We ran r2SCAN on Pt₄Ag₄Ga (P3̄m1, No. 164) and found that its M_tot per f.u. is 0.00 μ_B.